PET-OMat-S (machine-learned potential) gives MgCo2O4 (Cmcm) a unit cell volume (Z = 4) of 245.2 Å³.